DFT results

NiLi2Ge2 [I41/amd]; r2SCAN; unit cell volume 284.6 Å³; number of formula units Z 4
Fr6H2Br3Cl [Cm]; PBE0+SOC; unit cell volume (24 atoms) 1095 Å³
ordered Ba1.5Sr0.5C3 [Cm]; r2SCAN+rVV10; unit cell volume 411.4 Å³; number of atoms in the cell 20
In2MgSe2S2 [P1]; r2SCAN; unit cell volume (7 atoms) 190.4 Å³; volume per atom 27.21 Å³
Ti8NiCd3 [P4/mmm]; PET-OMat-S (machine-learned potential); unit cell volume (Z = 1) 210.8 Å³
hexagonal diamond elemental silicon; CHGNet 0.3.0 (machine-learned potential); unit cell volume (4 atoms) 81.29 Å³
Cu5Ta [C2/m]; r2SCAN+rVV10; unit cell volume (12 atoms) 150.1 Å³; volume per atom 12.51 Å³
Be3Tl2S4 [C222]; r2SCAN; unit cell volume 346.3 Å³; number of formula units Z 2; volume per atom 19.24 Å³
TaVO5 [Pmm2]; PBE; unit cell volume (Z = 2) 186.5 Å³
Cu4Ni [C2/m]; PBE; unit cell volume 117.1 Å³; number of formula units Z 2
zincblende magnesium selenide [F-43m]; LDA; unit cell volume (8 atoms) 202.6 Å³; volume per atom 25.32 Å³
Y3Si6N11 [P4bm]; GFN1-xTB (tight binding); unit cell volume (40 atoms) 516.3 Å³; volume per atom 12.91 Å³
IrCu3 [Pm-3m]; PBEsol; unit cell volume 48.20 Å³; number of atoms in the cell 4; volume per atom 12.05 Å³
In3BN2P2 [P3m1]; r2SCAN; unit cell volume 136.5 Å³; number of formula units Z 1
AgBa2Li2AsTe2 [P63/mmc]; r2SCAN+rVV10; unit cell volume 469.1 Å³; number of formula units Z 2; volume per atom 29.32 Å³
SrBa2O3 [Cmcm]; r2SCAN; unit cell volume (24 atoms) 463.8 Å³; volume per atom 19.32 Å³